First-principles data

Crystal  Symmetry  System  Functional  Result
MgCdHg2Se4  Pmm2  -  HSE06  directionally averaged hole effective mass (harmonic mean) 0.234 mₑ
Ca3SbBO3  P63/mmc  self-trapped hole  r²SCAN  stabilisation energy of the self-trapped state 0.22 eV
PbCeCuSe$_4$  P2$_1$/m, No. 11  -  r²SCAN  minimum Cu–Se interatomic distance 2.37 Å; minimum Pb–Se interatomic distance 2.91 Å; minimum Ce–Se interatomic distance 2.95 Å
monoclinic La2ScVS6  P2_1/c  -  r2SCAN shifted to the HSE06 gap  n (λ = 589 nm, E at 23° to c) 2.42; n (E ∥ b, λ = 589 nm) 2.45; refractive index for 589 nm light polarised at an angle of 11° to the a-axis 2.73
Sc$_2$GaP  Cmcm, No. 63  -  r2SCAN+rVV10  mean atomic volume 19.3 Å³ per atom
Pd$_3$In  Pm-3m, No. 221  -  vdW-DF3-opt1  calculated energy band gap 0.00 eV
ZrAlB$_4$  Pmma, No. 51  2/2 SL  PET-MAD-S 1.6 (machine-learned potential)  bulk modulus B 173 GPa
Mg$_2$Hf$_2$Pt$_3$  R-3m, No. 166  -  r²SCAN  free-carrier plasma energy without interband screening 2.86 eV; minimum unscreened plasma energy over polarizations 2.35 eV; ħω of the lowest plasmon 13.87 eV; plasmonic figure of merit −ε′/ε″ at 633 nm 0.21; solar absorptance α$_s$ (opaque) 45 %; daylight transmission at 10 nm thickness 29 %